{"compound": "AgZrZn2", "space_group": "Amm2", "method": "LDA", "DOS within ~0.2 eV of EF [states/eV per atom]": 0.486, "Fermi-surface average of vF [10⁵ m/s]": 4.998}
{"compound": "V3Mo3Ge2", "space_group": "Pmm2", "system": "cell parameters taken from V3Cr3Ge2", "method": "LDA", "DOS within ~0.2 eV of EF [states/eV per atom]": 0.353}
{"compound": "Ni3Cu2Ga", "space_group": "Cmmm", "system": "(100) face, 3.7 Å thin film", "method": "HSE06", "DOS within ~0.2 eV of EF [states/eV per atom]": 0.354}
{"compound": "PdGa", "space_group": "P213", "system": "on the lattice of PdAl", "method": "r2SCAN", "DOS within ~0.2 eV of EF [states/eV per atom]": 0.253}
{"compound": "LaCuO3", "space_group": "R-3c", "system": "-0.5% biaxial strain in the (0001) plane", "method": "v2-sregTM", "DOS within ~0.2 eV of EF [states/eV per atom]": 0.257}
{"compound": "fcc Ir", "space_group": "Fm-3m", "system": "under +3% shear between [110] and [001]", "method": "SCAN", "DOS within ~0.2 eV of EF [states/eV per atom]": 0.775, "Fermi-surface average of vF [10⁵ m/s]": 8.905, "energy difference ΔE with respect to the unstrained lattice [meV/atom]": 11.96, "shearing stress (τ) [GPa]": 9.377}
{"compound": "Sc3IrGa2AlGe2", "space_group": "Amm2", "method": "MS-B86bl", "DOS within ~0.2 eV of EF [states/eV per atom]": 0.291}
{"compound": "V5GaAl2", "space_group": "I4/mmm", "system": "(100) face, 3.7 Å thin film", "method": "r2SCAN+SOC", "DOS within ~0.2 eV of EF [states/eV per atom]": 1.218}
{"compound": "TaAl2", "space_group": "P6222", "system": "at 10 GPa", "method": "HSE06", "DOS within ~0.2 eV of EF [states/eV per atom]": 0.401}
{"compound": "Ta8Cr", "space_group": "I4/mmm", "system": "(110) face, 6.9 Å thin film", "method": "vdW-DF3-opt2", "DOS within ~0.2 eV of EF [states/eV per atom]": 1.313}
{"compound": "InGaAs2", "space_group": "Cmmm", "system": "cell parameters taken from InGaSb2", "method": "r2SCAN", "remark": "doubtful: it relaxed to a cell whose proportions differ from the given one's by over 8%", "DOS within ~0.2 eV of EF [states/eV per atom]": 0.416}
{"compound": "InSb", "space_group": "P63/mmc", "system": "at 1 GPa", "method": "PBEsol", "DOS within ~0.2 eV of EF [states/eV per atom]": 0.517, "enthalpy relative to the rock-salt phase [meV/atom]": 27.27}
{"compound": "TiWSe2Te2", "space_group": "P-6m2", "system": "cell parameters taken from NbWSe2Te2", "method": "rVV10", "DOS within ~0.2 eV of EF [states/eV per atom]": 0.436}
{"compound": "VIr7", "space_group": "Fm-3m", "method": "LDA", "DOS within ~0.2 eV of EF [states/eV per atom]": 0.739}
{"compound": "PdNi5", "space_group": "P-6m2", "method": "HSE06", "DOS within ~0.2 eV of EF [states/eV per atom]": 0.359, "spin polarization around the Fermi energy [%]": -31.88, "maximum atom-resolved spin moment [μB]": 1.145}
{"compound": "ZrTiSi", "space_group": "Fmmm", "method": "r2SCAN", "DOS within ~0.2 eV of EF [states/eV per atom]": 0.588, "direction-averaged Drude plasma frequency [eV]": 3.119, "direction-averaged ρλ [10⁻¹⁶ Ω m²]": 19.22}
{"compound": "BiSbTe", "space_group": "P4/nmm", "method": "PBEsol", "DOS within ~0.2 eV of EF [states/eV per atom]": 0.372}
{"compound": "La2Zn3Al", "space_group": "Cm", "system": "cell parameters taken from Y2Zn3Al", "method": "r2SCAN+SOC", "DOS within ~0.2 eV of EF [states/eV per atom]": 0.603}
{"compound": "Sr2IrO4", "space_group": "I4/mmm", "method": "r2SCAN+D3(BJ)", "remark": "doubtful: the cells may be in different spin or electronic states, so their differences needn't come from the stated change", "DOS within ~0.2 eV of EF [states/eV per atom]": 0.316}
{"compound": "Ca2MgNi4Al3", "space_group": "P-4m2", "method": "TASK", "DOS within ~0.2 eV of EF [states/eV per atom]": 0.464}
{"compound": "YNi", "space_group": "Cmcm", "method": "PBEsol", "DOS within ~0.2 eV of EF [states/eV per atom]": 0.766, "Fermi-surface average of vF [10⁵ m/s]": 3.718}
{"compound": "BaPd4Ge4", "space_group": "I4/m", "method": "PBEsol", "DOS within ~0.2 eV of EF [states/eV per atom]": 0.307}
{"compound": "L12 LaPd3", "space_group": "Pm-3m", "method": "SCAN", "DOS within ~0.2 eV of EF [states/eV per atom]": 0.231, "Fermi-surface average of vF [10⁵ m/s]": 7.866}
{"compound": "YPt3As", "space_group": "I4mm", "system": "(100) face, 4.0 Å thin film", "method": "MS-B86bl", "remark": "doubtful", "DOS within ~0.2 eV of EF [states/eV per atom]": 0.606}